{"compound": "tetragonal TaCoGa2", "space_group": "P4/mmm, tetragonal", "method": "r²SCAN", "unscreened plasma energy of free electrons [eV]": 4.50, "least unscreened plasma energy over polarisations [eV]": 2.62, "lowest plasmon [eV]": 19.13, "plasmonic quality −ε1/ε2 at 633 nm": 0.08, "sunlight absorbed by an opaque piece [%]": 42, "daylight through a 10 nm film [%]": 24}